Calculated properties

SrAs2O6 (space group P-31m), lithium incorporated on the strontium sublattice; HSE06; transition level above valence band (+1/-1) 1.26 eV; transition level below conduction band (+1/-1) 4.33 eV
ordered Sb2Se2.625S0.375 (space group P-1), sulfur vacancy, atomic position 2i: 0.12, 0.81, 0.3; r²SCAN+rVV10 with HSE06 band edges (remark: further charges may be stable); transition level above valence band (+2/0) 0.77 eV; transition level below conduction band (+2/0) 0.71 eV
Ca2ZrTiSi2O10 (space group P-1), silicon vacancy; HSE06 (remark: further charges may be stable); transition level above valence band (-2/-4) 2.47 eV; transition level below conduction band (-2/-4) 2.54 eV
α-GaPO4 (space group P3121), N on O's site, site 6c at 0.13 0.73 0.8; r²SCAN with HSE06 band edges; transition level above valence band (+1/0) 1.43 eV; transition level below conduction band (+1/0) 5.25 eV; transition level above valence band (0/-1) 3.32 eV; transition level below conduction band (0/-1) 3.37 eV